Simulation summary

| crystal | symmetry | method | result |
|---|---|---|---|
| ZrSc | Pmma | DFT (r2SCAN) | volume of the unit cell 95.32 Å³; number of formula units Z 2; volume per atom 23.83 Å³ |
| GaFe₄Ge₃ | R3 | DFT-PBEsol | unit-cell volume (hexagonal axes) 294.0 Å³; number of atoms in the cell 24 |
| In5As2Sb3 | Imm2 | GAM | unit cell volume 708.2 Å³; number of atoms in the cell 20; volume per atom 35.41 Å³ |
| Zr₂Sr₃O₇ | I4/mmm | DFT-PBEsol | conventional cell volume 353.6 Å³; number of formula units Z 2 |
| Ni₄Pt₂Co₂SiGe₃ | I4mm | DFT-PBEsol | cell volume 298.5 Å³; number of atoms in the cell 24 |
| Zn₃Ti | Fm3̄m | DFT-PBEsol | volume of the unit cell (Z = 4) 226.4 Å³ |
| MnTlIO₆ | P312 | r2SCAN+U | cell volume V (Z = 1) 138.9 Å³ |
| Cr₁₁Si₂₄As | F222 | r2SCANh | cell volume (Z = 4) 1696 Å³; volume per atom 11.78 Å³ |
| Cd4SeS3 | P-43m | DFT-PBE | cell volume 215.9 Å³; number of formula units Z 1 |
| Hg₂Pb₂S₃Te | R3m | DFT-PBEsol | unit cell volume (hexagonal axes, 24 atoms) 752.6 Å³; volume per atom 31.36 Å³ |
| La₄CSe₃ | P2/c | DFT-PBEsol | unit cell volume (16 atoms) 411.9 Å³ |
| NaCs₂SbBr₆ | Fm3̄m | MS-B86bl | volume of the unit cell (40 atoms) 1615 Å³ |
| Ba15MoP48 | P1 | r2SCAN+rVV10 | volume of the unit cell (Z = 1) 1579 Å³; volume per atom 24.67 Å³ |
| ordered Si₀.₅Ge₀.₃₇₅Sn₀.₁₂₅ | Pm | GFN1-xTB (tight binding) | unit cell volume (8 atoms) 189.9 Å³ |
| Ga₂TeSe | Pbcm | DFT-PBE | unit-cell volume 423.2 Å³; number of formula units Z 4; volume per atom 26.45 Å³ |
| Na4LiBiO5 | C2/m | DFT (r2SCAN) | conventional cell volume 284.5 Å³; number of formula units Z 2; volume per atom 12.93 Å³ |